Calculated properties

* MnFe4B2P (space group I4/mcm, No. 140): PBEsol conventional cell volume 296.5 Å³, number of formula units Z 4
* InGa4P5 (space group R3m, No. 160): HSE06 cell volume V (hexagonal axes) 642.8 Å³, number of atoms in the cell 30
* Cs2Te (space group Fm-3m): LDA unit cell volume (Z = 4) 644.3 Å³, volume per atom 53.69 Å³
* DyZrSn (space group I4/mmm, No. 139): r2SCAN unit cell volume 314.0 Å³, number of formula units Z 4, volume per atom 26.17 Å³
* YAgSb2 (space group P4/nmm): r2SCAN+rVV10 cell volume V (8 atoms) 193.7 Å³
* ZnGa2Al3 (space group P-1, No. 2): r2SCAN cell volume V (Z = 4) 386.9 Å³
* Ag5In (space group P-62m, No. 189): HSE06 cell volume V 109.9 Å³, number of atoms in the cell 6
* Cs2Sn2Bi2I3Br9 (space group P1, No. 1): PBEsol conventional cell volume 800.1 Å³, number of atoms in the cell 18, volume per atom 44.45 Å³